Computed values

calcite CaCO3 (R-3c), (10-14) surface
functional: r²SCAN+rVV10
surface semilocal IP: 6.58 eV
surface semilocal EA: 0.79 eV